Computed values

* Ca5MgS6 (C2/m): r²SCAN conventional cell volume (24 atoms) 534.4 Å³
* Mg2Fe2Se5 (P2/c): r2SCAN+rVV10 conventional cell volume (72 atoms) 1606 Å³
* ZrSiC2 (P3m1): GGA-PBEsol conventional cell volume (4 atoms) 52.71 Å³, volume per atom 13.18 Å³
* Cu4Co6SO12 (Fmm2): PBE+U conventional cell volume 1270 Å³, number of atoms in the cell 92
* LiFeF4 (I41md): r2SCAN+U conventional cell volume 257.8 Å³, number of atoms in the cell 24
* Ba3ZnAs2O (P4/mmm): GGA-PBEsol conventional cell volume (Z = 1) 225.4 Å³
* CaPm31N31S (I4mm): r²SCAN conventional cell volume (Z = 2) 2144 Å³
* Sr2Pd3InAs4 (P-4m2): r²SCAN conventional cell volume (Z = 1) 211.8 Å³
* potassium hexahydroxoplumbate(IV) (R-3): r2SCAN+rVV10 conventional cell volume (hexagonal axes) 477.9 Å³, number of atoms in the cell 45
* Al2B2N3As (R3m): r²SCAN conventional cell volume (hexagonal axes, Z = 3) 245.8 Å³
* NbTa2C2 (R-3m): HSE06 conventional cell volume (hexagonal axes) 190.0 Å³, number of formula units Z 3
* In4GaP2As3 (Imm2): PET-OMat-S (machine-learned potential) conventional cell volume (20 atoms) 541.2 Å³